{"formula": "Cs2Ta3ReO12", "sg": "P4_332, No. 212", "xc": "r2SCAN meta-GGA", "conventional cell volume (Z = 4) [Å³]": 1132}